Task: estimate the r²SCAN result for Ta<sub>3</sub>Ru<sub>2</sub>Ga [#123].
Answer: lowest zone-center optical phonon frequency (negative if imaginary) 65.03 cm-1

Q: What does PET-OMAD-S (machine-learned potential) give for γ-TiAl [P4/mmm] (+1.5% biaxial strain in the (001) plane)?
A: The lowest zone-center optical phonon frequency (negative if imaginary) is 271.7 cm-1.